Simulation summary

wurtzite CdS in P63mc by PET-MAD-S 1.6 (machine-learned potential) -> unit-cell volume (Z = 2) 101.4 Å³
Ba7 O2 Y3 in Cmmm, #65 by SevenNet-l3i5 (machine-learned potential) -> unit-cell volume 986.6 Å³, number of formula units Z 2
As15 Cu1 Ga15 I1 in Cm, #8 by r2SCANh -> unit-cell volume 1469 Å³, number of atoms in the cell 64, volume per atom 22.96 Å³
ordered InGa0.5Al0.5NP in P1, #1 by MACE-MPA-0 (machine-learned potential) -> unit-cell volume 282.6 Å³, number of atoms in the cell 16
cubic antiperovskite Sr3NBi by PET-OMAD-S (machine-learned potential) -> unit-cell volume 138.2 Å³, number of atoms in the cell 5
Co3 O9 Sr4 in Imm2, #44 by r2SCAN+U -> unit-cell volume (32 atoms) 407.0 Å³
3R-CuLaO2 by DFT-r2SCAN -> unit-cell volume (hexagonal axes) 216.9 Å³, number of formula units Z 3
Cd2 Hg1 S1 Se2 in P-3m1, #164 by DFT-r2SCAN -> unit-cell volume (6 atoms) 134.6 Å³
Be1 Cd4 S5 in I-4, #82 by DFT-PBEsol -> unit-cell volume 442.8 Å³, number of formula units Z 2
pyrochlore Cd2Sb2O7 by DFT-HSE06 -> unit-cell volume 1089 Å³, number of atoms in the cell 88
Hf5 Na4 O12 in P-3m1, #164 by DFT-r2SCAN -> unit-cell volume (21 atoms) 292.5 Å³, volume per atom 13.93 Å³
Au1 C2 Sb1 Ti4 in P-6m2, #187 by DFT-PBEsol -> unit-cell volume 112.1 Å³, number of formula units Z 1
Ti4CNH2 in R-3m, #166 by DFT-r2SCAN -> unit-cell volume (hexagonal axes) 231.8 Å³, number of atoms in the cell 24, volume per atom 9.660 Å³
Ta1 W1 Zr1 in Imma, #74 by DFT-PBE -> unit-cell volume (12 atoms) 233.9 Å³
Li2AgNpO6 in C2/m by DFT-r2SCAN -> unit-cell volume (20 atoms) 248.6 Å³
Np2 O12 Rb5 in C2/m, #12 by DFT-r2SCAN -> unit-cell volume 751.6 Å³, number of formula units Z 2
Cd5MgS3Se3 in P3m1 by DFT-PBEsol -> unit-cell volume 313.4 Å³, number of formula units Z 1
FePb2 in Fmmm by EAM (force field) -> unit-cell volume 558.5 Å³, number of formula units Z 8, volume per atom 23.27 Å³
Ba2PdCuP2 in Amm2 by DFT-HSE06 -> unit-cell volume (12 atoms) 287.0 Å³
CrNbN in P4/nmm by DFT-r2SCAN -> unit-cell volume 67.86 Å³, number of formula units Z 2, volume per atom 11.31 Å³
N3 Y1 Zr2 in I4/mmm, #139 by r2SCAN+rVV10 -> unit-cell volume 152.6 Å³, number of atoms in the cell 12, volume per atom 12.72 Å³
Cl8 In2 K1 Ta1 in P-1, #2 by r2SCAN+rVV10 -> unit-cell volume 348.8 Å³, number of atoms in the cell 12
Cd1 In3 Mg2 Sc6 in C2/m, #12 by DFT (LDA) -> unit-cell volume (24 atoms) 502.0 Å³
MgTiN2 in P4/mmm by DFT-r2SCAN -> unit-cell volume (4 atoms) 38.32 Å³